{"compound": "Zr", "space_group": "Fm-3m", "method": "phonons alone in r2SCAN, at 300 K", "electron λ_mfp (300 K, r2SCAN, any SOC correction applied) [nm]": 2.0, "ρ_ph(300 K) from r2SCAN with any SOC correction [micro-ohm cm]": 34.18}
{"compound": "HfTa2N", "space_group": "P4/nmm", "method": "the Boltzmann equation for a metal (on r2SCAN's electron-phonon coupling, with PBEsol's spin-orbit correction)", "electron λ_mfp (300 K, r2SCAN, any SOC correction applied) [nm]": 3.5, "resistivity due to electron-phonon scattering at room temperature [micro-ohm cm]": 37.66, "ρ(300 K) for 8 nm × 8 nm wire (r2SCAN, SOC-corrected where applicable) [micro-ohm cm]": 43.8, "electron transport relaxation time τ_tr at room temperature (Drude model, r2SCAN, incl. any SOC correction) [fs]": 6.7, "resistivity anisotropy ρ_max/ρ_min (r2SCAN, with any spin-orbit correction)": 1.83, "ρ_ph(300 K) along the best-conducting direction (r2SCAN, SOC-corrected where applicable) [micro-ohm cm]": 31.98}